Computed values

## As3 La8 N1 Se4 (R-3m, #166)
r2SCAN+rVV10 results
EFG Vzz (As): -0.89 ×10²¹ V/m²
EFG asymmetry (As): 0.91
abs(CQ) for As: 6.67 MHz
highest pure quadrupole resonance frequency of arsenic: 3.77 MHz
EFG Vzz (N): 0.26 ×10²¹ V/m²
EFG asymmetry (N): 0.00

## Y2MnTe4 (Fd-3m)
r2SCAN+rVV10 results
EFG Vzz (Y): 1.52 ×10²¹ V/m²
EFG asymmetry (Y): 0.00
EFG Vzz (Mn): 0.01 ×10²¹ V/m²
EFG asymmetry (Mn): 0.46
abs(CQ) for Mn: 0.078 MHz
highest pure quadrupole resonance frequency of manganese: 0.022 MHz